Within HSE06, Ti3SnO8 (C2/m, No. 12) is found to have a computed least direct gap of 4.17 eV, a computed band gap with spin-orbit coupling of 4.04 eV, a density of 4.20 g/cm³ and an energy above competing phases of 161 meV/atom.
RbSeS4 (P-1) was studied in HSE06, where its computed least direct gap equals 1.80 eV and its computed band gap with spin-orbit coupling equals 1.76 eV.
C14H10Br2N2 (P2_1/c, No. 14) was studied in HSE06, where its computed least direct gap equals 3.19 eV and its computed band gap with spin-orbit coupling equals 2.95 eV.
Within HSE06, CsKSe2 (Pmc21) is found to have a computed least direct gap of 2.32 eV and a computed band gap with spin-orbit coupling of 2.22 eV.
Hf3GeO8 (P-43m, No. 215) was studied in HSE06, where its computed least direct gap equals 6.14 eV, its computed band gap with spin-orbit coupling equals 6.10 eV and its computed least direct gap with spin-orbit coupling equals 6.13 eV.
SrCaSiB2O7 (Cmm2) was studied in HSEsol, where its computed least direct gap equals 7.38 eV, its density equals 3.86 g/cm³ and its energy above competing phases equals 32 meV/atom.
Within HSE06, MgCd4Se5 (I-4, No. 82) is found to have a computed least direct gap of 1.94 eV, a computed band gap with spin-orbit coupling of 1.80 eV and a computed least direct gap with spin-orbit coupling of 1.80 eV.
GaGeO2N (C2/m, No. 12) was studied in HSE06, where its computed least direct gap equals 4.11 eV.
MoH5C9O3F3 (P1, No. 1) was studied in HSE06, where its computed least direct gap equals 4.13 eV and its computed band gap with spin-orbit coupling equals 4.13 eV.
Within HSE06, Cu2GaAlS4 (I-4) is found to have a computed least direct gap of 2.61 eV and a computed band gap with spin-orbit coupling of 2.60 eV.
Within HSE06, Na2VO(P2O7) (P4bm, No. 100) is found to have a computed least direct gap of 4.37 eV.
MgHg2Se2S (Cmc21) was studied in GW (G0W0 from r2SCAN), where its computed least direct gap equals 1.47 eV, its quasiparticle weight at valence top equals 0.74, its quasiparticle weight at conduction bottom equals 0.78, its computed band gap with spin-orbit coupling equals 1.42 eV and its computed least direct gap with spin-orbit coupling equals 1.42 eV.
MnUSe3 (Cmcm, No. 63) was studied in HSE06, where its computed least direct gap equals 1.47 eV.
RbAuF2 (P63/mmc) was studied in HSE06, where its computed least direct gap equals 5.26 eV, its computed band gap with spin-orbit coupling equals 4.34 eV and its computed least direct gap with spin-orbit coupling equals 4.90 eV.
Within HSE06, FrCmSe2 (R-3m) is found to have a computed least direct gap of 2.64 eV and a computed band gap with spin-orbit coupling of 2.39 eV.
Li2CuSbS4 (I-42m, No. 121) was studied in HSE06, where its computed least direct gap equals 1.98 eV, its computed band gap with spin-orbit coupling equals 1.91 eV and its computed least direct gap with spin-orbit coupling equals 1.98 eV.
Sr9Cr5O18 (Cmc2_1, No. 36) was studied in HSE06, where its computed least direct gap equals 2.12 eV.
Ag2ZnSiTe4 (I-4, No. 82) was studied in HSE06, where its computed least direct gap equals 1.52 eV and its computed band gap with spin-orbit coupling equals 1.30 eV.
Within HSE06, KTaSi3O9 (P-6c2, No. 188) is found to have a computed least direct gap of 6.08 eV, a computed band gap with spin-orbit coupling of 5.97 eV and a computed least direct gap with spin-orbit coupling of 5.97 eV.
CrGeTe3 (R-3, No. 148) was studied in HSE06, where its computed least direct gap equals 1.34 eV and its computed band gap with spin-orbit coupling equals 0.60 eV. When it is measured, the band gap is 0.6 eV (indirect, approximate).
Within HSE06, CsAgCoCl4 (P2_1/m, No. 11) is found to have a computed least direct gap of 4.09 eV.
Within HSE06, MnFe3Cr2(PO4)6 (P1, No. 1) is found to have a computed least direct gap of 2.99 eV.
Within HSE06, Cs2NaCmF6 (Fm-3m) is found to have a computed least direct gap of 6.49 eV and a computed band gap with spin-orbit coupling of 5.76 eV.
BeSe (P4_2/mnm, No. 136) was studied in r2SCAN, where its computed least direct gap equals 3.87 eV. In the lab, BeSe (zincblende, F-43m) shows a smallest direct gap of 5.5 eV (direct gap at zone centre).